DFT results

- BaAgInSe3 (P21/m), electrons: r²SCAN with spin–orbit coupling (remark: The undoped crystal's own electrons and holes change the coefficient by 10 μV/K or more up to 10¹⁸ per cm³ at 900 K, and the second set's often at heavier doping and lower temperature too. Those values hang on the gap, and on giving electrons and holes the same relaxation time. r2SCAN usually makes a gap too narrow. HSE06 gives these bands a gap of 1.30 eV) Seebeck coefficient at 300 K (doping 1e+18 per cm³) -278 μV/K, Seebeck coefficient at 300 K (doping 1e+19 per cm³) -112 μV/K, Seebeck coefficient at 300 K (doping 1e+20 per cm³) -72 μV/K, Seebeck coefficient at 300 K (doping 1e+21 per cm³) -40 μV/K
- La3PdGa5O14 (P321), holes: r²SCAN with spin–orbit coupling (remark: The holes are so heavy that they may hop rather than move in bands, which the calculation assumes) Seebeck coefficient at 300 K (doping 1e+18 per cm³) 753 μV/K, Seebeck coefficient at 300 K (doping 1e+19 per cm³) 555 μV/K, Seebeck coefficient at 300 K (doping 1e+20 per cm³) 358 μV/K, Seebeck coefficient at 300 K (doping 1e+21 per cm³) 174 μV/K
- BaSn$_2$O$_2$(OH)$_2$ (#11), hole transport: HSE06 with spin–orbit coupling Seebeck coefficient at 300 K (doping 1e+18 per cm³) 598 μV/K, Seebeck coefficient at 300 K (doping 1e+19 per cm³) 400 μV/K, Seebeck coefficient at 300 K (doping 1e+20 per cm³) 208 μV/K, Seebeck coefficient at 300 K (doping 1e+21 per cm³) 56 μV/K
- SrTi$_2$O$_5$ (#5), conduction electrons: r²SCAN with spin–orbit coupling Seebeck coefficient at 300 K (doping 1e+18 per cm³) -516 μV/K, Seebeck coefficient at 300 K (doping 1e+19 per cm³) -320 μV/K, Seebeck coefficient at 300 K (doping 1e+20 per cm³) -142 μV/K, Seebeck coefficient at 300 K (doping 1e+21 per cm³) -38 μV/K
- B2 barium telluride, hole transport: r²SCAN with spin–orbit coupling (remark: The undoped crystal's own electrons and holes change the coefficient by 10 μV/K or more up to 10¹⁸ per cm³ at 900 K, and the second set's often at heavier doping and lower temperature too. Those values hang on the gap, and on giving electrons and holes the same relaxation time. r2SCAN usually makes a gap too narrow. HSE06 gives these bands a gap of 1.42 eV) Seebeck coefficient at 300 K (doping 1e+18 per cm³) 485 μV/K, Seebeck coefficient at 300 K (doping 1e+19 per cm³) 291 μV/K, Seebeck coefficient at 300 K (doping 1e+20 per cm³) 130 μV/K, Seebeck coefficient at 300 K (doping 1e+21 per cm³) 46 μV/K
- SrZnO2 (P3121), electrons: HSE06 with spin–orbit coupling Seebeck coefficient at 300 K (doping 1e+18 per cm³) -368 μV/K, Seebeck coefficient at 300 K (doping 1e+19 per cm³) -181 μV/K, Seebeck coefficient at 300 K (doping 1e+20 per cm³) -53 μV/K
- CaIn$_2$O$_4$ (calcium indate) (#62), conduction electrons: HSE06 with spin–orbit coupling Seebeck coefficient at 300 K (doping 1e+18 per cm³) -332 μV/K, Seebeck coefficient at 300 K (doping 1e+19 per cm³) -150 μV/K, Seebeck coefficient at 300 K (doping 1e+20 per cm³) -41 μV/K
- K2PbP4O12 (I-4), holes: r²SCAN with spin–orbit coupling Seebeck coefficient at 300 K (doping 1e+18 per cm³) 562 μV/K, Seebeck coefficient at 300 K (doping 1e+19 per cm³) 365 μV/K, Seebeck coefficient at 300 K (doping 1e+20 per cm³) 181 μV/K, Seebeck coefficient at 300 K (doping 1e+21 per cm³) 64 μV/K
- LiGaBr4 (P21/c), electrons: r²SCAN with spin–orbit coupling Seebeck coefficient at 300 K (doping 1e+18 per cm³) -430 μV/K, Seebeck coefficient at 300 K (doping 1e+19 per cm³) -238 μV/K, Seebeck coefficient at 300 K (doping 1e+20 per cm³) -84 μV/K, Seebeck coefficient at 300 K (doping 1e+21 per cm³) -48 μV/K
- Sb3AsTe6 (P21/m), holes: HSE06 with spin–orbit coupling Seebeck coefficient at 300 K (doping 1e+18 per cm³) 512 μV/K, Seebeck coefficient at 300 K (doping 1e+19 per cm³) 362 μV/K, Seebeck coefficient at 300 K (doping 1e+20 per cm³) 170 μV/K, Seebeck coefficient at 300 K (doping 1e+21 per cm³) 36 μV/K
- Pt$_3$Ga$_7$ (#229), hole transport: HSE06 with spin–orbit coupling Seebeck coefficient at 300 K (doping 1e+18 per cm³) -1 μV/K, Seebeck coefficient at 300 K (doping 1e+19 per cm³) -1 μV/K, Seebeck coefficient at 300 K (doping 1e+20 per cm³) 0 μV/K, Seebeck coefficient at 300 K (doping 1e+21 per cm³) -4 μV/K
- IrBiAs (P21/c), electrons: r²SCAN with spin–orbit coupling (remark: The undoped crystal's own electrons and holes change the coefficient by 10 μV/K or more up to 10¹⁹ per cm³ at 300 K, up to 10¹⁹ at 600 K and up to 10²⁰ at 900 K, and the second set's often at heavier doping and lower temperature too. Those values, of which some even have their sign reversed, hang on the gap, and on giving electrons and holes the same relaxation time. r2SCAN usually makes a gap too narrow. HSE06 gives these bands a gap of 0.35 eV) Seebeck coefficient at 300 K (doping 1e+18 per cm³) -100 μV/K, Seebeck coefficient at 300 K (doping 1e+19 per cm³) -254 μV/K, Seebeck coefficient at 300 K (doping 1e+20 per cm³) -91 μV/K, Seebeck coefficient at 300 K (doping 1e+21 per cm³) -32 μV/K